First-principles data

With WC, we obtain for Zr3V (Fm-3m) a density of states within about 0.4 eV of the Fermi level of 1.538 states/eV per atom, a spin polarisation near the Fermi level of -4.88 % and a largest spin moment on one atom of 1.638 μB. With revPBE, we obtain for Y2MgB6 (R-3m) a density of states within about 0.4 eV of the Fermi level of 0.309 states/eV per atom. With WC, we obtain for LaCd (R-3m) a density of states within about 0.4 eV of the Fermi level of 1.125 states/eV per atom. Calculations on HfRu2IrO8 (P2/m) with SCAN yield a density of states within about 0.4 eV of the Fermi level of 0.499 states/eV per atom. Calculations on TaNb2WO8 (Cmm2) with r2SCAN meta-GGA yield a density of states within about 0.4 eV of the Fermi level of 0.383 states/eV per atom, a shear modulus (Hill average) of 87.51 GPa and a Young's modulus (Hill average) of 234.6 GPa. Calculations on ordered W0.125Mo0.875N (P3m1) (under biaxial strain of +0.5% in the (0001) plane) with r2SCAN meta-GGA yield a density of states within about 0.4 eV of the Fermi level of 0.355 states/eV per atom, an energy relative to the unstrained cell of 0.943 meV/atom and a mean in-plane stress, positive in tension of 3.042 GPa. Calculations on LuTiH4 (P4/mmm) with GGA-PBEsol yield a density of states within about 0.4 eV of the Fermi level of 0.300 states/eV per atom, a shear modulus (Hill average) of 59.50 GPa, a Young's modulus (Hill average) of 153.0 GPa, a highest zone-centre vibration of the computed cell of 1290 cm⁻¹, an energy of mixing from LuH2 and TiH2 in the Fm-3m structure of 36.93 meV/atom and a Poisson's ratio (Hill average) of 0.286. With WC, we obtain for a neutral Nb-on-Hf antisite defect in HfNb2CN2 (P-3m1) (24 atoms/cell) a density of states within about 0.4 eV of the Fermi level of 0.380 states/eV per atom. Calculations on TaMoC2 (P-6m2) with GGA-PBEsol yield a density of states within about 0.4 eV of the Fermi level of 0.503 states/eV per atom. With GGA-PBEsol, we obtain for As substituting for Sn in SnGe5Si2 (P3m1) (1 in 4) a density of states within about 0.4 eV of the Fermi level of 0.166 states/eV per atom. Calculations on a vanadium substitutional on Nb in NbSi3C4 (P3m1) (1 out of 4) with DFT-LDA yield a density of states within about 0.4 eV of the Fermi level of 0.247 states/eV per atom, a net spin moment of the cell of 0.004 μB and a largest spin moment on one atom of 0.002 μB. Calculations on Zr2TiB6 (R-3m) with GGA-PBEsol yield a density of states within about 0.4 eV of the Fermi level of 0.114 states/eV per atom, a shear modulus (Hill average) of 243.9 GPa, a Young's modulus (Hill average) of 553.6 GPa, a highest zone-centre vibration of the computed cell of 830.9 cm⁻¹, an energy of mixing from TiB2 and ZrB2 in the P6/mmm structure of 39.21 meV/atom and a Poisson's ratio (Hill average) of 0.135. Calculations on a Hg substitutional on Al (site 1 of 6) in Pt3NiAl6 (P3m1) (dopant: Hg, 4.17%) with GGA-PBEsol yield a density of states within about 0.4 eV of the Fermi level of 0.225 states/eV per atom. Calculations on a sheet of TaS2 with DFT-LDA yield a density of states within about 0.4 eV of the Fermi level of 0.465 states/eV per atom. With GGA-PBEsol, we obtain for NbMoSi3C5 (Cm) a density of states within about 0.4 eV of the Fermi level of 0.517 states/eV per atom and an energy of mixing from Nb2Si3C5 and Mo2Si3C5 in the Imm2 structure of 4.958 meV/atom. Calculations on CrMoN2 (P3m1) (2/2 superlattice) with GGA-PBE yield a density of states within about 0.4 eV of the Fermi level of 0.541 states/eV per atom. Calculations on L12 TaRh3 (Pm-3m) with AM05 yield a density of states within about 0.4 eV of the Fermi level of 0.592 states/eV per atom. Calculations on TiInN2 (P4/mmm) (1/1 superlattice) with PBEsol+SOC yield a density of states within about 0.4 eV of the Fermi level of 0.432 states/eV per atom. Calculations on Ga substituting for Al in RuAl2 (P4/mmm) (1 in 16) with GGA-PBE yield a density of states within about 0.4 eV of the Fermi level of 0.369 states/eV per atom. With r2SCAN+rVV10, we obtain for TiTa7Al2C6 (P3m1) (under biaxial strain of -0.5% in the (0001) plane) a density of states within about 0.4 eV of the Fermi level of 0.243 states/eV per atom. With GGA-PBEsol, we obtain for Mg2Y4Ge3Sb (Amm2) a density of states within about 0.4 eV of the Fermi level of 0.337 states/eV per atom and an energy of mixing from MgY2Ge2 and MgY2Sb2 in the P4/mbm structure of 28.14 meV/atom. With r2SCAN meta-GGA, we obtain for Fe3Ag (Pm-3m) a density of states within about 0.4 eV of the Fermi level of 0.823 states/eV per atom, a spin polarisation near the Fermi level of -68.18 % and a largest spin moment on one atom of 2.852 μB. Calculations on a neutral Ti vacancy in Ni2TiAl (Fm-3m) (32-atom cell) with r2SCAN meta-GGA yield a density of states within about 0.4 eV of the Fermi level of 0.724 states/eV per atom. Calculations on cubic TiC with r2SCAN meta-GGA yield a density of states within about 0.4 eV of the Fermi level of 0.131 states/eV per atom. Calculations on LiInAu2B4C4 (P-3m1) (2/2 superlattice) with vdW-DF-cx yield a density of states within about 0.4 eV of the Fermi level of 0.300 states/eV per atom. Calculations on PtNi3Si8 (P4/mmm) with GGA-PBEsol yield a density of states within about 0.4 eV of the Fermi level of 0.299 states/eV per atom. With GGA-PBEsol, we obtain for CaPb (P4/mmm) a density of states within about 0.4 eV of the Fermi level of 0.449 states/eV per atom, a shear modulus (Hill average) of 19.90 GPa, a Young's modulus (Hill average) of 50.83 GPa, a highest zone-centre vibration of the computed cell of 191.1 cm⁻¹, a Poisson's ratio (Hill average) of 0.277 and a longitudinal speed of sound in a polycrystal of 3.005 km/s. With GGA-PBE, we obtain for GaAlNAs (P2221) a density of states within about 0.4 eV of the Fermi level of 0.126 states/eV per atom and an energy relative to the Pmm2 order of -0.193 meV/atom. Calculations on a neutral Zr-on-In antisite defect in Zr2InC MAX phase (P63/mmc) (32 atoms/cell) with r2SCAN meta-GGA yield a density of states within about 0.4 eV of the Fermi level of 0.431 states/eV per atom. Calculations on Mg3ScB8 (P6/mmm) with DFT-LDA yield a density of states within about 0.4 eV of the Fermi level of 0.170 states/eV per atom. Calculations on SnSi5 (I-4m2) with GGA-PBEsol yield a density of states within about 0.4 eV of the Fermi level of 0.313 states/eV per atom, a highest zone-centre vibration of the computed cell of 394.0 cm⁻¹ and an energy of mixing from Sn and Si in the I41/amd structure of 110.4 meV/atom. Calculations on the neutral Pb self-interstitial in Au4PbBi (F-43m) (24 atoms/cell) with PBE+D3(BJ) yield a density of states within about 0.4 eV of the Fermi level of 0.305 states/eV per atom.